First-principles data

[DFT-r2SCAN] amorphous Hf66Ba18Al16 oxide (remark: a learned potential made the glass): ε(0) = 15.875